Task: estimate the r2SCAN result for LuCuSe2 [P3m1, #156].
Answer: cell volume 88.88 Å³ and number of formula units Z 1

Q: What does PBE give for KLaZr2O6 [Amm2]?
A: The unit cell volume is 290.2 Å³ and the number of formula units Z is 2.

Task: estimate the PBE+D3(BJ) result for SbGaSe2Te [R3m].
Answer: cell volume (hexagonal axes) 383.5 Å³ and number of atoms in the cell 15

Task: estimate the PBEsol result for Ti2TaAlC2 [P3m1, #156].
Answer: volume of the unit cell 151.9 Å³ and number of formula units Z 2

Q: What does r2SCAN give for SnPbAuBr7 [P1]?
A: The volume of the unit cell is 328.3 Å³, the number of atoms in the cell is 10 and the volume per atom is 32.83 Å³.

Q: What does GFN1-xTB (tight binding) give for InGa6AlN8 [P-42m, #111]?
A: The volume of the conventional unit cell is 212.9 Å³, the number of formula units Z is 1 and the volume per atom is 13.31 Å³.

Q: What does PET-OMAD-S (machine-learned potential) give for Ti2TaNbN4 [P2/m, #10]?
A: The volume of the unit cell is 79.33 Å³, the number of atoms in the cell is 8 and the volume per atom is 9.916 Å³.

Task: estimate the LDA result for GeBiSb3Te7 [P3m1, #156].
Answer: cell volume V 368.2 Å³ and number of atoms in the cell 12

Q: What does r2SCAN+rVV10 give for IrGe2 [Fm-3m]?
A: The cell volume V is 205.5 Å³, the number of atoms in the cell is 12 and the volume per atom is 17.12 Å³.

Task: estimate the r2SCAN result for Tm3N2S [P-3m1, #164].
Answer: unit cell volume 93.42 Å³ and number of formula units Z 1

Q: What does OFR2 give for ZnTe (zinc telluride) [P6_3/mmc, #194]?
A: The volume of the conventional unit cell is 91.82 Å³ and the number of formula units Z is 2.

Task: estimate the r2SCAN result for KTi2F9 [P4/mmm, #123].
Answer: volume of the unit cell (24 atoms) 464.4 Å³ and volume per atom 19.35 Å³

Q: What does PET-MAD-S 1.6 (machine-learned potential) give for AlIn5N2As3Sb [P1, #1]?
A: The volume of the conventional unit cell (12 atoms) is 279.5 Å³ and the volume per atom is 23.30 Å³.

Q: What does r2SCAN+rVV10 give for ScV3O9 [P21/m]?
A: The unit cell volume (26 atoms) is 259.7 Å³ and the volume per atom is 9.990 Å³.

Task: estimate the PBEsol result for WCrAlC [P6_3mc, #186].
Answer: unit-cell volume 96.07 Å³, number of formula units Z 2 and volume per atom 12.01 Å³

Task: estimate the PBEsol result for Pb3SnS4 [R-3m].
Answer: volume of the conventional unit cell (hexagonal axes) 604.3 Å³, number of formula units Z 3 and volume per atom 25.18 Å³

Q: What does r2SCAN give for Au2CuPd2Sn [R3m, #160]?
A: The conventional cell volume (hexagonal axes) is 312.3 Å³ and the number of formula units Z is 3.

Q: What does HSE06 give for ZnCd3Se4 [P-43m]?
A: The volume of the conventional unit cell is 219.4 Å³ and the number of atoms in the cell is 8.

Q: What does r2SCAN give for Y5Ga3 [P63/mcm]?
A: The cell volume V is 422.3 Å³ and the number of formula units Z is 2.

Task: estimate the r2SCAN result for KO (potassium peroxide) [P6_3/mmc, #194].
Answer: unit cell volume (8 atoms) 141.0 Å³ and volume per atom 17.63 Å³

Q: What does r2SCAN give for Hf2Ir [Fd-3m, #227]?
A: The volume of the conventional unit cell (96 atoms) is 1882 Å³.

Task: estimate the PBEsol result for VCl [Fm-3m, #225] (remark: not the ground state).
Answer: conventional cell volume 132.2 Å³, number of formula units Z 4 and volume per atom 16.52 Å³

Task: estimate the PBE+D3(BJ) result for 1T-tantalum disulfide.
Answer: unit cell volume 55.43 Å³ and number of atoms in the cell 3

Task: estimate the GFN1-xTB (tight binding) result for Ga2AlAs3 [Cmc2_1, #36].
Answer: unit cell volume (24 atoms) 557.0 Å³ and volume per atom 23.21 Å³